Calculated properties

crystal & symmetry & functional & result \\
\hline
DyNiC2 & Amm2 & DFT-r2SCAN & shear modulus 107 GPa; Young's modulus 265 GPa; Poisson ratio 0.24; density 8.48 g/cm³; hydrostatic bulk modulus 162 GPa; universal anisotropy index 0.37 \\
Hf2AuB2 & Cmmm, orthorhombic & rev-vdW-DF2 & density of states within about 0.2 eV of the Fermi level 0.404 states/eV per atom \\